Calculated properties

| compound | symmetry | case | method | remark | result |
|---|---|---|---|---|---|
| LiGaS2 | Pna21 | - | r2SCAN | - | m*_h,a 0.63 mₑ; b-axis hole mass m_h,b 1.9 mₑ; hole effective mass along the c axis 2.2 mₑ |
| α-Ga2O3 | R-3c | electrons | HSE06 with spin–orbit coupling | - | Seebeck coefficient α for a doping density of 1e+18/cm³ at room temperature -321 uV/K; Seebeck coefficient α for a doping density of 1e+19/cm³ at room temperature -142 uV/K; Seebeck coefficient α for a doping density of 1e+20/cm³ at room temperature -37 uV/K |
| La3InB | No. 221 | - | r2SCAN | - | lanthanum electric field gradient (V_zz) -22.8 ×10²¹ V/m²; electric field gradient asymmetry η at the lanthanum nucleus 0.00; La quadrupolar coupling constant C_Q (absolute value) 114 MHz; position of the highest-frequency peak in the lanthanum NQR spectrum 24.4 MHz; indium electric field gradient (V_zz) 0.00 ×10²¹ V/m²; boron electric field gradient (V_zz) 0.00 ×10²¹ V/m² |
| ScInTe3 | No. 36 | at 600 K | r2SCAN+rVV10 | - | median phonon group velocity (heat-carrying modes, minimum-κ direction) 1.1 km s⁻¹; median relaxation time of heat-carrying phonons along the lowest-κ direction 30 ps |
| 4Hb-TaS2 | P63/mmc | -3% uniaxial strain along [1-100] | rev-vdW-DF2 | - | density of states within about 0.4 eV of the Fermi energy 0.510 states/eV per atom; strain energy per atom 9.917 meV atom⁻¹; axial stress under uniaxial loading (tensile positive) -5.481 GPa |
| MgZnTi2O6 | R3 | (10-14) surface | r2SCAN+rVV10 | - | specific surface energy 1.27 J/m^2 |
| wurtzite BeO | No. 186 | B-Li pair (B_Be–Li_Be) | r2SCAN | some electrons of B_Be–Li_Be(-4) may be the host's own; B_Be–Li_Be(-4) may not be converged | E_bind ((B_Be-Li_Be)′′′′ from B_Be′′′ + Li_Be′, positive if bound) -1.38 eV |
| SrPd2Al9 | No. 191 | - | r2SCAN | - | shortest Pd–Al bond length 2.34 Å; shortest Sr–Al bond length 3.54 Å |
| Sc6As3TeS2 | C2/m | - | r2SCAN | - | density of states at the Fermi level 0.39 per eV per atom |
| LaZnPO | No. 166 | at 600 K | r2SCAN | - | median phonon MFP for thermal transport 39 nm; median phonon group velocity (heat-carrying modes) 2.8 km s⁻¹; median phonon lifetime (heat-carrying modes) 12 ps |
| Li8Bi2PdO10 | C2/m | - | r2SCAN | - | occupation n_6s per Bi atom 1.0; Bi 6s-band center vs. VBM (occupied states) -9.07 eV; occupation n_6p per Bi atom 1.1; Bi 6p-band center vs. VBM (occupied states) -4.50 eV; occupation n_4d per Pd atom 8.5; Pd 4d-band center vs. VBM (occupied states) -1.79 eV |
| La3Ru2Cu4 | No. 12 | - | r2SCAN | - | Drude plasma frequency 2.84 eV; Fermi velocity v_F (rms) 3.42 ×10⁵ m/s; bulk resistivity × electron mean free path 22.1 ×10⁻¹⁶ Ω m²; smallest principal plasma frequency 2.16 eV; plasma frequency along the direction where it is highest 3.52 eV; ρλ along the most favorable axis 15.1 ×10⁻¹⁶ Ω m² |
| C8H22Br2Si3 | No. 15 | - | r2SCAN+rVV10 | - | B_0 9 GPa |
| V4Mn3Rh | No. 123 | - | r2SCAN | may be wrong, to judge by measurements | Curie temp. 2360 K; mean-field ordering temperature 3100 K; asymptotic Curie temperature -4620 K; magnon bandwidth 790 meV |
| Sc3Ir2PdSn3 | No. 189 | - | PBEsol with spin–orbit coupling | - | ω_p (E ∥ a) 1.2 eV; ħω_p,c 3.3 eV |
| Ir2PtZn4 | No. 65 | - | r2SCAN | - | free-carrier plasma energy without interband screening 4.87 eV; lowest principal unscreened plasma frequency 3.69 eV; first (lowest) plasmon energy 13.80 eV; plasmonic quality factor −ε_1/ε_2 at 633 nm 0.23; solar absorptance at zero transmittance 39 %; visible light transmission (VLT) through a 10 nm film 33 % |
| AlP0.0625As0.9375/Al0.375Ga0.625As0.8125P0.1875 heterojunction, strained to GaAs (001) | - | - | HSE06 with spin–orbit coupling | - | CBO (second layer relative to the first layer) 0.236 eV; VBO (first layer relative to the second layer) -0.339 eV; calculated band gap E_g of the first layer 1.987 eV; calculated band gap E_g of the second layer 1.884 eV |
| SrRh6Sn6 | No. 71 | - | r2SCAN | - | interband contribution to ε_2 at 3 eV 13; interband contribution to ε_2 at 5 eV 10 |
| ordered W0.75Mo0.25Te0.5Se1.5 | No. 187 | conduction electrons | r2SCAN with spin–orbit coupling | The undoped crystal's own electrons and holes change the coefficient by 10 μV/K or more up to 10¹⁹ per cm³ at 900 K, and the second set's often at heavier doping and lower temperature too. Those values hang on the gap, and on giving electrons and holes the same relaxation time. r2SCAN usually makes a gap too narrow. HSE06 gives these bands a gap of 1.08 eV | Seebeck coefficient α for a doping density of 1e+18/cm³ at room temperature -588 uV/K; Seebeck coefficient α for a doping density of 1e+19/cm³ at room temperature -392 uV/K; Seebeck coefficient α for a doping density of 1e+20/cm³ at room temperature -209 uV/K; Seebeck coefficient α for a doping density of 1e+21/cm³ at room temperature -59 uV/K |
| Heusler Co2TiSn | Fm-3m | - | r2SCAN | - | B_0 172 GPa |
| AgAu3ZnGa | P21/m | - | r2SCAN | - | average Bader volume per Ag atom 16.3 Å^3; average Bader volume per Au atom 19.7 Å^3; average Bader volume per Zn atom 12.1 Å^3; average Bader volume per Ga atom 13.3 Å^3 |
| GdScSi | I4/mmm | - | r2SCAN | - | theoretical density 5.49 g/cm^3; formation energy with respect to competing phases -38 meV atom⁻¹; energy of cohesion 4.97 eV atom⁻¹; DOS(E_F) 0.45 per eV per atom |
| BaSr2 | No. 166 | - | r2SCAN | - | width of the energy range where the principal components of Re ε differ in sign 0.00 eV; avg. Im ε_inter for λ from 800 to 2500 nm 22 |
| IrAuS4 | No. 10 | +2.25% biaxial strain in the (001) plane, other dimensions held | ωB97X | - | calculated electronic band gap 5.59 eV |
| CoNi2 | No. 15 | - | MACE-MPA-0 (machine-learned potential) | without LO-TO splitting | highest optical phonon frequency at Γ 272 cm-1 |
| Ca5MgS6 | No. 12 | at 600 K | r2SCAN | - | median phonon MFP for thermal transport 19 nm; median phonon group velocity (heat-carrying modes) 3.5 km s⁻¹; median phonon lifetime (heat-carrying modes) 5.2 ps |
| Pr3AlN | No. 221 | - | r2SCAN+rVV10 | - | B_0 80 GPa |
| ordered InAs0.75P0.25 | No. 215 | - | r2SCAN+rVV10 | - | ΔH_f -0.35 eV atom⁻¹ |
| MgCN2 | P63/mmc | Sc on Mg's site | r2SCAN with HSE06 band edges | further charges may be stable | charge-state transition level (+/-) referenced to the VBM 3.78 eV; charge-state transition level (+/-) under the CBM 1.19 eV |
| amorphous antimony-selenium-sulfur (30 at.% Sb, 41 at.% Se and 29 at.% S) | - | - | r2SCAN+rVV10 | a learned potential made the glass; this method failed its lab check; its conductivities tend to be low | κ_AF at 600 K 0.159 W/(m K) |
| LiAcOTe | No. 129 | - | r2SCAN | - | r2SCAN E_g w/o SOC 2.86 eV |
| LiGaVO4 | No. 12 | - | r2SCAN+U | - | volume magnetization μ_0M 0.16 T |